Simulation summary

Formula & Symmetry & expt. & Functional & Remark & Result \\
\hline
Zr₈ON₇ & Fm3̄m, #225 & - & r2SCAN & - & calculated density 7.25 g/cm^3; energy above the lowest-energy combination of other phases 44 meV per atom; cohesive energy 7.15 eV atom⁻¹; Fermi-level density of states 0.31 per eV per atom \\
L21 Co₂NbAl & - & - & r2SCAN & - & calculated density 7.56 g/cm^3; energy above the lowest-energy combination of other phases -123 meV per atom; cohesive energy 5.31 eV atom⁻¹; Fermi-level density of states 0.20 per eV per atom \\
amorphous zinc gallium silicon oxide (Ga/(Zn+Ga+Si) = 0.16, Si/(Zn+Ga+Si) = 0.07) & - & - & r2SCAN+rVV10 & a learned potential made the glass & mass density (ρ) 5.227 g/cm^3; Young's modulus 92.9 GPa; average cation CN 4.18; average bond length 1.943 Å; ΔEf -1.77 eV atom⁻¹ \\
amorphous Ge–Sb–Se–S (29 at.% Ge, 27 at.% Sb, 16 at.% Se and 28 at.% S) & - & - & r2SCAN+rVV10 & a learned potential made the glass & mass density (ρ) 4.596 g/cm^3; Young's modulus 28.567 GPa; CN_avg 2.890; average bond length 2.516 Å; ΔEf -0.104 eV atom⁻¹ \\
Rb₄LiSn₈TeBr₁₉ & P1, #1 & - & HSEsol & - & calculated density 4.64 g/cm^3 \\
La₂SbTe & R3̄m, #166 & - & r2SCAN+rVV10 & - & calculated density 6.38 g/cm^3; energy above the lowest-energy combination of other phases -5 meV per atom; cohesive energy 5.16 eV atom⁻¹; Fermi-level density of states 0.45 per eV per atom \\
hcp K & P6₃/mmc, #194 & K (Im-3m): density = 0.87 g/cm³ (288 to 293 K) & PBEsol & - & calculated density 0.916 g/cm^3; average distance from each atom to its closest neighbor 4.606 Å; lattice parameter along the a axis 4.606 Å; unit cell dimension c 7.714 Å; ⟨dNN⟩ (K site, 12-fold coordination) 4.646 Å \\
amorphous AsSbSe (atomic ratio As:Sb:Se = 40:20:40) & - & - & a learned potential & - & mass density (ρ) 4.791 g/cm^3; atomic density 33.58 atoms/nm³; ⟨CN⟩ 2.678 \\
FrRb₁₁(OCN)₁₁(SCN) & P1, #1 & - & r2SCANh & - & calculated density 3.06 g/cm^3; energy above the lowest-energy combination of other phases 48 meV per atom \\
TiGeVO6 & P42nm & - & r2SCAN+U & - & calculated density 5.00 g/cm^3; energy above the lowest-energy combination of other phases 16 meV per atom \\
Sc6CoSe2 & P-62m & - & r2SCAN & - & calculated density 4.593 g/cm^3; average distance from each atom to its closest neighbor 2.758 Å; lattice parameter along the a axis 7.440 Å; unit cell dimension c 3.670 Å; ⟨dNN⟩ (Co site, 6-fold coordination) 2.574 Å \\
PbMg₂O₄ & Imma, #74 & - & r2SCAN & - & calculated density 6.16 g/cm^3; energy above the lowest-energy combination of other phases 38 meV per atom; cohesive energy 4.61 eV atom⁻¹ \\